Simulation summary

| formula | space group | theory | speed of sound (longitudinal, polycrystalline) [km/s] | vt (polycrystal) [km/s] | elastic Debye temperature θD [K] |
|---|---|---|---|---|---|
| LiNbIrIn | F-43m | PET-OMat-S (machine-learned potential) | 4.838 | 2.550 | 335.8 |
| Ca4IrRhAg2N2 | I4/mmm | HSE | 4.802 | 2.701 | 332.6 |